DFT results

* BiNaK₂ (space group P6₃/mmc): PET-OMAD-S (machine-learned potential) unit cell volume (8 atoms) 309.1 Å³